Compound	Space group	Theory	Remark	Formation energy [eV per atom]
Sc2Mn4Ni3C3	C2/c	r²SCAN	-	-0.28
HgZn2Al2	Immm	r2SCAN+rVV10	-	0.10
VS2	R-3m	r2SCAN+rVV10	-	-1.03
ScNi2Pd4	Cmmm	r²SCAN	-	-0.46
Ca2RhAu	P4/mmm	r²SCAN	-	-0.56
IrAl2	Immm	MACE-MPA-0 (machine-learned potential)	-	-0.74
Ga2Al4Sb5P	P3m1	HSE	doubtful: it includes the strain energy of another functional's geometry	-0.28
ScIn2YN4	Pmm2	MACE-MPA-0 (machine-learned potential)	-	-0.73